Calculated properties

Q: What does DFT-r2SCAN give for FeNiRuAl [F-43m]?
A: The hull distance is 24 meV/atom, the cohesive energy (E_coh) is 5.21 eV/atom, the N(E_F) is 0.56 per eV per atom, the bare linear specific-heat coefficient γ_b is 5.28 mJ/(mol K²) and the density ρ is 8.04 g/cm3.

Q: What does DFT-r2SCAN give for HfTi2AgN [P4/mmm]?
A: The hull distance is 77 meV/atom, the cohesive energy (E_coh) is 5.52 eV/atom, the N(E_F) is 0.42 per eV per atom, the bare linear specific-heat coefficient γ_b is 4.90 mJ/(mol K²), the density ρ is 8.69 g/cm3 and the ΔE_f with SOC is -0.844 eV/atom.

Q: What does DFT-r2SCAN give for PdPtAu [C2/m]?
A: The hull distance is 54 meV/atom, the cohesive energy (E_coh) is 4.42 eV/atom, the N(E_F) is 0.91 per eV per atom, the bare linear specific-heat coefficient γ_b is 6.45 mJ/(mol K²), the density ρ is 17.39 g/cm3 and the ΔE_f with SOC is -0.033 eV/atom.

Q: What does DFT-r2SCAN give for ordered Mg0.5Zn2.5Au2 [C2/m]?
A: The hull distance is 29 meV/atom, the cohesive energy (E_coh) is 2.54 eV/atom, the N(E_F) is 0.23 per eV per atom, the bare linear specific-heat coefficient γ_b is 2.75 mJ/(mol K²), the density ρ is 11.85 g/cm3 and the ΔE_f with SOC is -0.271 eV/atom.

Task: estimate the DFT-r2SCAN result for CoRh6Pt2 [C2/m].
Answer: hull distance 28 meV/atom, cohesive energy (E_coh) 5.44 eV/atom, N(E_F) 1.24 per eV per atom, bare linear specific-heat coefficient γ_b 26.28 mJ/(mol K²), density ρ 14.17 g/cm3 and ΔE_f with SOC -0.023 eV/atom

Task: estimate the DFT-r2SCAN result for CaAuSn2 [Cmcm].
Answer: hull distance 111 meV/atom, cohesive energy (E_coh) 3.50 eV/atom, N(E_F) 0.28 per eV per atom, bare linear specific-heat coefficient γ_b 2.68 mJ/(mol K²), density ρ 7.95 g/cm3 and ΔE_f with SOC -0.498 eV/atom

Q: What does PBEsol+DMFT give for the (001) surface of HfTiGe [I4/mmm] (7.4 Å thick)?
A: The electronic specific heat coefficient C_el/T is 8.619 mJ/(mol K²).

Q: What does DFT-r2SCAN give for Sc3CoSi3 [C2/m]?
A: The hull distance is 0.0 meV/atom, the cohesive energy (E_coh) is 5.24 eV/atom, the N(E_F) is 0.44 per eV per atom, the bare linear specific-heat coefficient γ_b is 7.28 mJ/(mol K²) and the density ρ is 3.97 g/cm3.